Within r²SCAN, Hf2Rh3Sn2 in R3m is found to have a hafnium 5d density of states at the Fermi energy per eV per hafnium atom of 0.42, a rhodium 4d density of states at the Fermi energy per eV per rhodium atom of 0.50, a tin 5s density of states at the Fermi energy per eV per tin atom of 0.016 and a tin 5p density of states at the Fermi energy per eV per tin atom of 0.34.
Within MACE-MPA-0 (machine-learned potential), ordered Mg<sub>0.75</sub>Zn<sub>0.25</sub>Se in R-3m is found to have a cell volume per atom of 20.4 Å³/atom.